orthorhombic C₇H₆CuN₄ in Cmcm was studied in r2SCAN+rVV10, where its hole DOS effective mass equals 9.4 m_0, its valence band effective density of states Nv at room temperature equals 7.3e+20 per cm³ and its ΔE to next VB (same spin) equals 0.37 eV.
Within r2SCAN, rhombohedral Na₃In₃SnO₈ in R3̄m is found to have an E_hull of 21 meV/atom, an atomization energy per atom of 4.29 eV/atom, a theoretical density of 5.54 g/cc and a formation energy per atom including spin-orbit coupling of -1.864 eV/atom.
orthorhombic Mg₅Se₄S in Immm (for T = 300 K) was studied in r2SCAN, where its lattice thermal conductivity κL of an individual 100 nm crystallite along the a axis equals 3.4 W/m-K, its lattice thermal conductivity κL of an individual 100 nm crystallite along the b axis equals 3.0 W/m-K and its grain-interior phonon thermal conductivity parallel to c at 100 nm grain size equals 2.4 W/m-K.
tetragonal CdAl₂O₄ (cadmium aluminate) in P4̄2m was studied in HSE06+BSE, where its RI at 589 nm (incl. excitons) equals 1.861.
Ba(110) on ZrO2(001) (tetragonal zirconia structure) was studied in r2SCAN+rVV10 (remark: this method failed its lab check), where its reversible work per unit area to separate the interface into two free surfaces equals 1.21 J/m2, its work of adhesion (lesser of the work of separation and twice the metal surface energy) equals 0.80 J/m2 and its θc equals 0 degrees.
monoclinic LiSrHoSe₃ in C2/m was studied in r2SCAN+rVV10, where its electric field gradient Vzz at Li equals -0.11 ×10²¹ V/m², its Li quadrupolar asymmetry parameter ηQ equals 0.36, its magnitude of the Li quadrupole coupling constant equals 0.106 MHz, its maximum lithium nuclear quadrupole resonance (NQR) frequency equals 0.054 MHz, its electric field gradient Vzz at Sr equals 3.07 ×10²¹ V/m² and its Sr quadrupolar asymmetry parameter ηQ equals 0.03.
hexagonal Ti₂FeAl₃ in P6₃/mmc was studied in r2SCAN, where its stiffness coefficient c11 equals 255 GPa, its stiffness coefficient c12 equals 64.1 GPa, its stiffness coefficient c13 equals 57.7 GPa, its stiffness coefficient c33 equals 262 GPa and its stiffness coefficient c44 equals 101 GPa.
monoclinic PtNiSi₂ in Pm (biaxially strained by +0.8% in the (001) plane) was studied in r2SCAN, where its longest Ni–X distance (X = first-shell neighbor) equals 2.812 Å and its strain component in the direction normal to (001) equals -0.764 %.